First-principles data

1. VO (Cmcm): r2SCAN+U calculated smallest direct gap 2.42 eV